Calculated properties

Crystal; Symmetry; Theory; Unit-cell volume (Z = 1) [Å³]
AmMo₂Si₂C; P4/mmm; r²SCAN; 94.86